Within r2SCAN+rVV10, Ce2PdCuSb4 (P-4m2) is found to have a formation energy per atom of -0.85 eV per atom.